* barium hexafluoroiridate(IV) (BaIrF6) [R3̄, No. 148]: r2SCAN phonon entropy S_ph(50 K) 25.6 J/(mol K), phonon entropy S_ph(100 K) 72.8 J/(mol K), phonon entropy S_ph(200 K) 156.0 J/(mol K), phonon entropy S_ph(298 K) 219.2 J/(mol K), phonon entropy S_ph(600 K) 345.6 J/(mol K), phonon entropy S_ph(1000 K) 444.0 J/(mol K)
* Hg2Tl7 [P-3m1]: r2SCAN formation energy relative to the convex hull 6 meV atom⁻¹, E_coh 1.73 eV/atom, total density of states (TDOS) at E_F 0.39 per eV per atom, bare electronic specific heat coefficient γ 8.28 mJ/(mol K²), crystallographic density D_x 11.51 g/cc, formation energy per atom including spin-orbit coupling 0.005 eV/atom
* Cu2 Li1 S4 Sb1 [I4̄2m, No. 121]: r2SCAN constant-volume heat capacity at 50 K 52.8 J/(mol K), constant-volume heat capacity at 100 K 105.6 J/(mol K), constant-volume heat capacity at 200 K 161.6 J/(mol K), constant-volume heat capacity at 298 K 180.0 J/(mol K), constant-volume heat capacity at 600 K 194.4 J/(mol K), constant-volume heat capacity at 1000 K 197.6 J/(mol K)
* CdScRhPt [F-43m]: PBEsol+DMFT electronic specific-heat coefficient γ 7.352 mJ/(mol K²)
* Fe2 Mn2 Ru1 [C2/m, No. 12]: r2SCAN formation energy relative to the convex hull 89 meV atom⁻¹, E_coh 4.41 eV/atom, total density of states (TDOS) at E_F 0.60 per eV per atom, bare electronic specific heat coefficient γ 7.05 mJ/(mol K²), crystallographic density D_x 8.33 g/cc
* Fe7 Mn1 O24 Sr8 [Pm3̄m, No. 221]: r2SCAN+U formation energy relative to the convex hull 5 meV atom⁻¹, total density of states (TDOS) at E_F 0.13 per eV per atom, bare electronic specific heat coefficient γ 12.0 mJ/(mol K²), crystallographic density D_x 5.59 g/cc
* CaZn11Al [C2/m]: r2SCAN formation energy relative to the convex hull 45 meV atom⁻¹, E_coh 1.83 eV/atom, total density of states (TDOS) at E_F 0.21 per eV per atom, bare electronic specific heat coefficient γ 6.2 mJ/(mol K²), crystallographic density D_x 6.47 g/cc
* ordered Hg₀.₅Cd₀.₅S [R3m, No. 160]: r2SCAN+rVV10 constant-volume heat capacity at 50 K 20.0 J/(mol K), constant-volume heat capacity at 100 K 31.8 J/(mol K), constant-volume heat capacity at 200 K 43.2 J/(mol K), constant-volume heat capacity at 298 K 46.6 J/(mol K), constant-volume heat capacity at 600 K 49.0 J/(mol K), constant-volume heat capacity at 1000 K 49.6 J/(mol K)
* Bi2 Nb6 Zn1 [P6̄2m, No. 189]: PBEsol+DMFT electronic specific-heat coefficient γ 23.211 mJ/(mol K²)
* Cu3 Ni1 [P4/mmm, No. 123]: r2SCAN formation energy relative to the convex hull 29 meV atom⁻¹, E_coh 4.05 eV/atom, total density of states (TDOS) at E_F 0.50 per eV per atom, bare electronic specific heat coefficient γ 4.72 mJ/(mol K²), crystallographic density D_x 9.30 g/cc
* FeCoB amorphous alloy (atomic ratio Fe:Co:B = 73:16:11): r2SCAN (remark: a learned potential made the glass) vibrational entropy at 300 K 3.24 k_B per atom, zero-point energy per atom 43.5 meV atom⁻¹
* Al1 N4 Zr6 [Cmcm, No. 63]: r2SCAN formation energy relative to the convex hull 51 meV atom⁻¹, E_coh 6.68 eV/atom, total density of states (TDOS) at E_F 0.37 per eV per atom, bare electronic specific heat coefficient γ 9.7 mJ/(mol K²), crystallographic density D_x 6.61 g/cc
* W5Si3 [I4/mcm]: r2SCAN, harmonic, at constant volume harmonic heat capacity at 298 K by r2SCAN 177.6 J/(mol K); vs experiment: heat capacity = 181.38 J/(mol K) (298.15 K)
* Pt1 S1 Se2 Y4 [P2/m, No. 10]: r2SCAN formation energy relative to the convex hull 24 meV atom⁻¹, E_coh 5.69 eV/atom, total density of states (TDOS) at E_F 0.50 per eV per atom, bare electronic specific heat coefficient γ 9.36 mJ/(mol K²), crystallographic density D_x 6.47 g/cc, formation energy per atom including spin-orbit coupling -1.915 eV/atom
* CaV2B6 [Immm]: PBEsol+DMFT electronic specific-heat coefficient γ 8.856 mJ/(mol K²)
* Al2 Pt2 Rh1 [Cmmm, No. 65]: r2SCAN formation energy relative to the convex hull 43 meV atom⁻¹, E_coh 5.76 eV/atom, total density of states (TDOS) at E_F 0.21 per eV per atom, bare electronic specific heat coefficient γ 2.50 mJ/(mol K²), crystallographic density D_x 12.58 g/cc, formation energy per atom including spin-orbit coupling -0.939 eV/atom
* P4 S13 V2 [P1̄, No. 2]: r2SCAN+rVV10 constant-volume heat capacity at 50 K 89 J/(mol K), constant-volume heat capacity at 100 K 203 J/(mol K), constant-volume heat capacity at 200 K 336 J/(mol K), constant-volume heat capacity at 298 K 397 J/(mol K), constant-volume heat capacity at 600 K 450 J/(mol K), constant-volume heat capacity at 1000 K 466 J/(mol K)
* Ge2 Mg2 Rh1 [P4/mbm, No. 127]: r2SCAN formation energy relative to the convex hull 45 meV atom⁻¹, E_coh 3.75 eV/atom, total density of states (TDOS) at E_F 0.18 per eV per atom, bare electronic specific heat coefficient γ 2.20 mJ/(mol K²), crystallographic density D_x 5.78 g/cc
* Ag3 Mg3 Sn1 [P6₃/m, No. 176]: r2SCAN formation energy relative to the convex hull 60 meV atom⁻¹, E_coh 2.55 eV/atom, total density of states (TDOS) at E_F 0.29 per eV per atom, bare electronic specific heat coefficient γ 4.76 mJ/(mol K²), crystallographic density D_x 6.27 g/cc, formation energy per atom including spin-orbit coupling -0.127 eV/atom
* Ba2V2Ni2As3P [C2]: PBEsol+DMFT electronic specific-heat coefficient γ 74.01 mJ/(mol K²)
* Bi1 Pd14 Zn1 [P4/mmm, No. 123]: r2SCAN formation energy relative to the convex hull 21 meV atom⁻¹, E_coh 3.97 eV/atom, total density of states (TDOS) at E_F 1.05 per eV per atom, bare electronic specific heat coefficient γ 39.7 mJ/(mol K²), crystallographic density D_x 11.92 g/cc, formation energy per atom including spin-orbit coupling -0.132 eV/atom
* F1 Fe1 O3 Se1 [P2₁/c, No. 14]: r2SCAN+U phonon entropy S_ph(50 K) 8.4 J/(mol K), phonon entropy S_ph(100 K) 31.8 J/(mol K), phonon entropy S_ph(200 K) 81.0 J/(mol K), phonon entropy S_ph(298 K) 122.4 J/(mol K), phonon entropy S_ph(600 K) 212.4 J/(mol K), phonon entropy S_ph(1000 K) 285.0 J/(mol K)
* Al2 Au3 Sr1 [Cmcm, No. 63]: r2SCAN formation energy relative to the convex hull 0.0 meV atom⁻¹, E_coh 3.90 eV/atom, total density of states (TDOS) at E_F 0.40 per eV per atom, bare electronic specific heat coefficient γ 5.70 mJ/(mol K²), crystallographic density D_x 9.67 g/cc, formation energy per atom including spin-orbit coupling -0.722 eV/atom
* ordered MnP₀.₂₅As₀.₇₅ [Pm, No. 6], uniaxial strain ∥ [001]: +2.4%: PBEsol+DMFT electronic specific-heat coefficient γ 18.704 mJ/(mol K²)